compound & symmetry & theory & electron population outside the atomic regions per formula unit \\
\hline
SnNbMg$_{14}$ & Amm2 & r²SCAN & 0.99 \\
AuPt$_2$Sr$_5$ & I4/mcm & r²SCAN & 0.06 \\
In$_2$Sr$_6$O & Fm$\bar{3}$m & r²SCAN & 0.52 \\
Al$_4$Mg$_8$Ca & I4/mmm & r²SCAN & 0.72 \\
MnBa$_5$N$_5$ & C2/m & r²SCAN & 0.19 \\
Y6C2O & C2/m & r2SCAN+rVV10 & 0.58 \\
Be$_4$AuCu & F$\bar{4}$3m & r²SCAN & 3.37 \\
SnAu$_2$Y$_5$ & I4/mcm & r²SCAN & 0.28 \\
Mg$_6$Ba$_2$Si$_3$ & P$\bar{6}$2m & r²SCAN & 1.31 \\
AlMg$_{14}$Ca & Amm2 & r²SCAN & 0.38 \\
AlMg$_{11}$Y & C2/m & r²SCAN & 4.82 \\
potassium electro-sodalite (Al$_3$K$_4$Si$_3$O$_{12}$) & - & r²SCAN & 0.49 \\
Sc$_2$S & Pnma & r²SCAN & 0.07 \\
AlNi$_4$Mg$_3$La$_{16}$ & R3m & r²SCAN & 0.03 \\
RhMg$_{11}$Ca & C2/m & r²SCAN & 3.64 \\
AlBa$_3$ & Pnma & r²SCAN & 0.27 \\
Ag$_5$Mg$_7$La & Imm2 & r²SCAN & 0.13 \\
Be$_{12}$Au & I4/mmm & r²SCAN & 12.74 \\
Ca$_2$Sr$_3$P$_3$ & P6$_3$/mcm & r2SCAN+rVV10 & 0.39 \\
Sc5Mg3 & P4/mmm & r²SCAN & 0.98 \\
Ba7SeS5 & Cmcm & r2SCAN+rVV10 & 0.21 \\